{"formula": "Ba3Al(BO3)3", "sg": "No. 148", "case": "F_O, at (0.02, 0.26, 0.19), Wyckoff 18f, defect E_form minimized over allowed chemical potentials", "xc": "r2SCAN with HSE06 band edges", "midgap formation energy [eV]": 0.76}
{"formula": "Mg-Pt-In compound Mg8Pt2In", "sg": "No. 12", "xc": "r2SCAN", "bulk modulus [GPa]": 50}
{"formula": "film of HfRh on AlN (000-1)", "xc": "r2SCAN with HSE06 band edges", "remark": "this method failed its lab check", "electron barrier height [eV]": 2.39, "hole barrier height [eV]": 3.21}
{"formula": "cadmium mercury zinc sulfide (CdHgZn2S4)", "sg": "No. 40", "xc": "Stillinger-Weber (force field)", "bulk modulus [GPa]": 75}
{"formula": "Ti-Cu-Ga compound TiCuGa", "sg": "No. 187", "xc": "r2SCAN", "nearest-neighbour Cu–Ga distance [Å]": 2.39, "nearest-neighbour Ti–Ga distance [Å]": 2.80}
{"formula": "strontium magnesium antimonide (SrMg2Sb2)", "sg": "No. 164", "case": "Mg_i, Δμ at the growth limit of lowest defect ΔHf", "xc": "r2SCAN+rVV10 with HSE06 band edges", "remark": "further charges may be stable", "midgap formation energy [eV]": 0.96}
{"formula": "Mg-Ru-Cu-Ga compound MgRuCuGa", "sg": "No. 216", "xc": "r2SCAN", "nearest-neighbour Mg–Cu distance [Å]": 2.61, "nearest-neighbour Mg–Ru distance [Å]": 2.61, "nearest-neighbour Ru–Ga distance [Å]": 2.61}
{"formula": "Mg-Ir-Cu compound Mg3IrCu", "sg": "No. 63", "xc": "r2SCAN", "second-order elastic constant C11 [GPa]": 172, "second-order elastic constant C12 [GPa]": 65.1, "second-order elastic constant C13 [GPa]": 22.3, "second-order elastic constant C22 [GPa]": 73.1, "second-order elastic constant C23 [GPa]": 64.5, "second-order elastic constant C33 [GPa]": 173}
{"formula": "Be-Co-Ir-Al compound Be8CoIrAl2", "sg": "No. 115", "case": "-0.5% strain applied along the [100] axis", "xc": "PBEsol", "remark": "doubtful", "hole conductivity effective mass (directional harmonic mean) [m0]": 0.316}
{"formula": "β′-molybdenum trioxide", "case": "(010) surface, terminated by 2 O, with Mo2O3 beneath, from the bulk band edges", "xc": "r2SCAN", "surface ionization potential (IP) [eV]": 8.02, "measured": "MoO3 (Pnma): surface ionisation energy = 9.5 eV"}
{"formula": "sodium bismuth hydride (Na2BiH)", "sg": "No. 107", "xc": "r2SCAN", "formation energy per atom [eV/atom]": -0.26}
{"formula": "La21Mn8Si7C12", "sg": "No. 225", "xc": "r2SCAN", "magnetization [T]": 0.13, "spin polarisation at the Fermi level [%]": -34}
{"formula": "Cs2PtCl4", "sg": "P4/mmm", "xc": "r2SCAN+rVV10", "highest lattice vibrational frequency [1/cm]": 324, "average phonon frequency [1/cm]": 137, "Debye temperature θD from the average phonon frequency [K]": 262, "maximum phonon gap [1/cm]": 110, "vibrational energy at 0 K [meV atom⁻¹]": 25.4, "isochoric specific heat capacity (298 K) [kJ/(kg K)]": 0.275}
{"formula": "Sc2ZrGa", "sg": "P4/mmm", "xc": "r2SCAN", "real permittivity ε′ at 633 nm": -1.3, "ε2 at 633 nm": 20}
{"formula": "Cs3Na2I5", "sg": "Immm", "xc": "r2SCAN with spin–orbit coupling", "r2SCAN band gap with spin-orbit coupling [eV]": 4.13}
{"formula": "W2ReS4Se2", "sg": "No. 8", "case": "under an applied pressure of 4 GPa", "xc": "r2SCAN+D3(BJ)", "lattice parameter along the a axis [Å]": 12.24, "b [Å]": 3.172, "unit cell dimension c [Å]": 9.486, "theoretical density [g cm⁻³]": 8.858, "⟨dNN⟩ [Å]": 2.412, "shortest S nearest-neighbour distance [Å]": 2.372}